Crystal, Symmetry, Functional, Result
Ra₂LaMoO₆, C2/m, r2SCAN+U, electron density of states mass 1.6 m_e; effective density of conduction states at 300 K 5.2e+19 per cm³; distance to the next conduction band of its spin 0.27 eV; hole mass 5.5 m_e; hole density of states mass 7.1 m_e; effective density of valence states at 300 K 4.7e+20 per cm³
ZnGa₂Se₂S₂, C2, r²SCAN, electron density of states mass 0.21 m_e; effective density of conduction states at 300 K 2.5e+18 per cm³; distance to the next conduction band 0.91 eV; hole mass 0.67 m_e; hole density of states mass 1.3 m_e; effective density of valence states at 300 K 3.8e+19 per cm³
Rb₃AlH₆, Fm3̄m, r²SCAN, electron density of states mass 0.41 m_e; effective density of conduction states at 300 K 6.6e+18 per cm³; distance to the next conduction band 1.83 eV; hole mass 2.7 m_e; hole density of states mass 16 m_e; effective density of valence states at 300 K 1.6e+21 per cm³
CsSrUBr₆, P3̄1c, r2SCAN+U, electron density of states mass 11 m_e; effective density of conduction states at 300 K 9e+20 per cm³; distance to the next conduction band of its spin 0.00 eV; distance to the conduction bottom of the other spin 0.37 eV; hole density of states mass 29 m_e; effective density of valence states at 300 K 3.8e+21 per cm³
calcium titanium sulfide (CaTiS₃), P1, r²SCAN, electron density of states mass 2.4 m_e; effective density of conduction states at 300 K 9.5e+19 per cm³; distance to the next conduction band 0.68 eV; hole mass 1.9 m_e; hole density of states mass 2.9 m_e; effective density of valence states at 300 K 1.2e+20 per cm³
C₈H₁₀O₄, P2₁/c, r2SCAN+rVV10, electron density of states mass 3.6 m_e; effective density of conduction states at 300 K 1.7e+20 per cm³; distance to the next conduction band 0.00 eV; hole mass 6.2 m_e; hole density of states mass 5.9 m_e; effective density of valence states at 300 K 3.6e+20 per cm³
Gd₅Y₃O₁₂, I2₁2₁2₁, r²SCAN, electron density of states mass 0.46 m_e; effective density of conduction states at 300 K 7.8e+18 per cm³; distance to the next conduction band of its spin 0.47 eV; distance to the conduction bottom of the other spin 0.04 eV; hole mass 7.2 m_e; hole density of states mass 7.3 m_e
Cs₂CdBr₂Cl₂, I4/mmm, r2SCAN+rVV10, electron density of states mass 0.48 m_e; effective density of conduction states at 300 K 8.3e+18 per cm³; distance to the next conduction band 2.33 eV; hole mass 3.7 m_e; hole density of states mass 7.4 m_e; effective density of valence states at 300 K 5e+20 per cm³
K₂MoI₄O₁₄, C2/c, r²SCAN, electron density of states mass 3.7 m_e; effective density of conduction states at 300 K 1.8e+20 per cm³; distance to the next conduction band 0.05 eV; hole mass 5.0 m_e; hole density of states mass 6.0 m_e; effective density of valence states at 300 K 3.7e+20 per cm³
Li₅ScO₄, P2/m, r²SCAN, electron density of states mass 2.3 m_e; effective density of conduction states at 300 K 8.6e+19 per cm³; distance to the next conduction band 1.65 eV; hole mass 2.4 m_e; hole density of states mass 3.9 m_e; effective density of valence states at 300 K 1.9e+20 per cm³
zinc arsenate (Zn₃(AsO₄)₂), P2₁/c, r²SCAN, electron density of states mass 0.33 m_e; effective density of conduction states at 300 K 4.9e+18 per cm³; distance to the next conduction band 1.71 eV; hole mass 8.6 m_e; hole density of states mass 11 m_e; effective density of valence states at 300 K 9e+20 per cm³
KHg₂AlBr₄, P1, r2SCAN+rVV10, electron density of states mass 1.3 m_e; effective density of conduction states at 300 K 3.7e+19 per cm³; distance to the next conduction band 0.66 eV; hole mass 0.45 m_e; hole density of states mass 1.1 m_e; effective density of valence states at 300 K 3e+19 per cm³
La₂AgBiS₅, Pnma, r²SCAN, electron density of states mass 2.9 m_e; effective density of conduction states at 300 K 1.2e+20 per cm³; distance to the next conduction band 0.00 eV; hole mass 0.81 m_e; hole density of states mass 0.79 m_e; effective density of valence states at 300 K 1.8e+19 per cm³
Mg₃₁NiO₃₂, Pm3̄m, r2SCAN+U, electron density of states mass 18 m_e; effective density of conduction states at 300 K 1.8e+21 per cm³; distance to the next conduction band of its spin 0.00 eV; distance to the conduction bottom of the other spin 0.84 eV; hole mass 6.2 m_e; hole density of states mass 6.1 m_e
scandium carbodiimide (Sc₂(CN₂)₃), C2/m, r²SCAN, electron density of states mass 3.2 m_e; effective density of conduction states at 300 K 1.4e+20 per cm³; distance to the next conduction band 0.80 eV; hole mass 1.4 m_e; hole density of states mass 2.4 m_e; effective density of valence states at 300 K 9.1e+19 per cm³
Fr₂LiPmI₆, Fm3̄m, r2SCAN+rVV10, electron density of states mass 3.5 m_e; effective density of conduction states at 300 K 1.6e+20 per cm³; distance to the next conduction band 0.00 eV; hole mass 1.2 m_e; hole density of states mass 5.1 m_e; effective density of valence states at 300 K 2.9e+20 per cm³
InNbB₂O₆, Pmn2₁, r²SCAN, electron density of states mass 0.92 m_e; effective density of conduction states at 300 K 2.2e+19 per cm³; distance to the next conduction band 0.18 eV; hole mass 2.0 m_e; hole density of states mass 2.1 m_e; effective density of valence states at 300 K 7.7e+19 per cm³
Cs₃NaAu₂P₂, Pm, r2SCAN+rVV10, electron density of states mass 0.54 m_e; effective density of conduction states at 300 K 1e+19 per cm³; distance to the next conduction band 0.54 eV; hole mass 2.6 m_e; hole density of states mass 5.4 m_e; effective density of valence states at 300 K 3.2e+20 per cm³
Li₂Th(AsO₄)₂, P2₁/c, r²SCAN, electron density of states mass 0.59 m_e; effective density of conduction states at 300 K 1.1e+19 per cm³; distance to the next conduction band 0.30 eV; hole mass 16 m_e; hole density of states mass 10 m_e; effective density of valence states at 300 K 8.3e+20 per cm³
Ba2Mn2AlF11, P32, r2SCAN+U, electron density of states mass 0.40 m_e; effective density of conduction states at 300 K 6.3e+18 per cm³; distance to the next conduction band of its spin 0.41 eV; distance to the conduction bottom of the other spin 0.07 eV; hole density of states mass 13 m_e; effective density of valence states at 300 K 1.2e+21 per cm³
lanthanum sulfide (La₂S₃), R3̄c, r2SCAN+rVV10, electron density of states mass 5.5 m_e; effective density of conduction states at 300 K 3.2e+20 per cm³; distance to the next conduction band 0.00 eV; hole mass 2.8 m_e; hole density of states mass 12 m_e; effective density of valence states at 300 K 1e+21 per cm³
RaDyAgS₃, C2/m, r2SCAN+rVV10, electron density of states mass 0.50 m_e; effective density of conduction states at 300 K 9e+18 per cm³; distance to the next conduction band 0.55 eV; hole mass 0.78 m_e; hole density of states mass 1.2 m_e; effective density of valence states at 300 K 3.5e+19 per cm³
K3Pu2ZrTe6, C2/m, r2SCAN+rVV10, electron density of states mass 5.3 m_e; effective density of conduction states at 300 K 3e+20 per cm³; distance to the next conduction band of its spin 0.01 eV; hole mass 24 m_e; hole density of states mass 11 m_e; effective density of valence states at 300 K 9.7e+20 per cm³
Na2Ni3(PO4)2(OH)2, C2/m, r2SCAN+U, electron density of states mass 17 m_e; effective density of conduction states at 300 K 1.7e+21 per cm³; distance to the next conduction band of its spin 0.01 eV; hole mass 9.6 m_e; hole density of states mass 7.4 m_e; effective density of valence states at 300 K 5e+20 per cm³
BaLaCuTiO6, Pmma, r²SCAN, electron density of states mass 2.9 m_e; effective density of conduction states at 300 K 1.2e+20 per cm³; distance to the next conduction band of its spin 0.00 eV; hole mass 0.88 m_e; hole density of states mass 3.1 m_e; effective density of valence states at 300 K 1.4e+20 per cm³
K₃InBi₂, Ibam, r2SCAN+rVV10, electron density of states mass 0.097 m_e; effective density of conduction states at 300 K 7.6e+17 per cm³; distance to the next conduction band 0.82 eV; hole mass 2.6 m_e; hole density of states mass 6.5 m_e; effective density of valence states at 300 K 4.2e+20 per cm³
Cs2PBr5, I4mm, r2SCAN+rVV10, electron density of states mass 1.9 m_e; effective density of conduction states at 300 K 6.4e+19 per cm³; distance to the next conduction band 0.74 eV; hole mass 1.9 m_e; hole density of states mass 4.7 m_e; effective density of valence states at 300 K 2.6e+20 per cm³
Cu2GaBSe4, I-4, r²SCAN, electron density of states mass 0.14 m_e; effective density of conduction states at 300 K 1.3e+18 per cm³; distance to the next conduction band 0.66 eV; hole mass 0.80 m_e; hole density of states mass 1.2 m_e; effective density of valence states at 300 K 3.4e+19 per cm³
NpBrClF, R3m, r2SCAN+rVV10, electron density of states mass 24 m_e; effective density of conduction states at 300 K 2.9e+21 per cm³; distance to the next conduction band of its spin 0.00 eV; distance to the conduction bottom of the other spin 0.79 eV; hole mass 36 m_e; hole density of states mass 13 m_e
TmPaGe₂O₈, I4̄m2, r²SCAN, electron density of states mass 31 m_e; effective density of conduction states at 300 K 4.4e+21 per cm³; distance to the next conduction band 0.00 eV
C₄H₂CoN₂O₅S, P2₁, r2SCAN+rVV10, electron density of states mass 16 m_e; effective density of conduction states at 300 K 1.6e+21 per cm³; distance to the next conduction band of its spin 0.03 eV; hole density of states mass 20 m_e; effective density of valence states at 300 K 2.2e+21 per cm³; distance to the next valence band of its spin 0.03 eV
PbTa₃(PO₄)₆, R3, r²SCAN, electron density of states mass 4.6 m_e; effective density of conduction states at 300 K 2.5e+20 per cm³; distance to the next conduction band of its spin 1.86 eV; distance to the conduction bottom of the other spin 1.95 eV; hole mass 12 m_e; hole density of states mass 7.3 m_e